First-principles data

Within r²SCAN + spin-orbit coupling, Cu2CdGeTeS3 (space group Cm) (remark: The undoped crystal's own electrons and holes change the coefficient by 10 μV/K or more up to 10¹⁸ per cm³ at 600 K and up to 10¹⁹ at 900 K, and the second set's often at heavier doping and lower temperature too. Those values, of which some even have their sign reversed, hang on the gap, and on giving electrons and holes the same relaxation time. r2SCAN usually makes a gap too narrow. HSE06 gives these bands a gap of 1.17 eV) is found to have a undoped Seebeck coefficient (300 K) of -550 μV/K, a undoped Seebeck coefficient (600 K) of -275 μV/K and a undoped Seebeck coefficient (900 K) of -186 μV/K.